When rhombohedral ordered GeSe<sub>0.5</sub>S<sub>0.5</sub> (space group R3m) (at a temperature of 300 K) is calculated with r2SCAN+rVV10, the lattice thermal conductivity within one 100 nm grain (a) is 2.1 W/(m K), the lattice thermal conductivity within one 100 nm grain (b) is 2.1 W/(m K) and the lattice thermal conductivity within one 100 nm grain (c) is 0.30 W/(m K).